Computed values

Co₄Pt in I4/m, #87 was studied in WC, where its electronic DOS in a window of about ±0.4 eV centered on the Fermi energy equals 1.180 states/eV per atom, its spin polarisation of the electronic states near the Fermi level equals -59.14 % and its maximum site-projected spin moment equals 1.739 Bohr magnetons.
C₆VZr₅ in P3̄m1, #164 (in the unit cell of Ta₅VC₆) was studied in r2SCAN-L, where its electronic DOS in a window of about ±0.4 eV centered on the Fermi energy equals 0.248 states/eV per atom.
Within r2SCAN+SOC, the neutral N interstitial in Ag₃Ba₂MgSn₄ in P4̄m2, #115 (30-atom supercell) is found to have an electronic DOS in a window of about ±0.4 eV centered on the Fermi energy of 0.403 states/eV per atom.
Within PBEsol+SOC, Ba₃Fe₂GeO₉ in P3̄m1, #164 (in the unit cell of Ba₃Fe₂SnO₉) is found to have an electronic DOS in a window of about ±0.4 eV centered on the Fermi energy of 0.316 states/eV per atom, a maximum site-projected spin moment of 3.200 Bohr magnetons and a maximum absolute m_orb over all atomic sites of 0.021 Bohr magnetons.
HfZrSb in C2/c was studied in DFT-HSE06, where its electronic DOS in a window of about ±0.4 eV centered on the Fermi energy equals 0.492 states/eV per atom and its ΔE_mix vs. I4/mmm Zr₂Sb and I4/mmm Hf₂Sb equals -3.563 meV per atom.
A neutral Br vacancy in Tl2WCl4Br2 in C2/m (36-atom cell) was studied in DFT-HSE06 (remark: doubtful: the cells may be in different spin or electronic states, so their differences needn't come from the stated change), where its electronic DOS in a window of about ±0.4 eV centered on the Fermi energy equals 0.401 states/eV per atom.
A neutral In-site vacancy (site 1 of 2) in AsInPd₃ in P1, #1 (30-atom supercell) was studied in DFT-PBEsol, where its electronic DOS in a window of about ±0.4 eV centered on the Fermi energy equals 0.426 states/eV per atom.
Within DFT-HSE06, RhTi₂ in Cmcm, #63 is found to have an electronic DOS in a window of about ±0.4 eV centered on the Fermi energy of 0.585 states/eV per atom.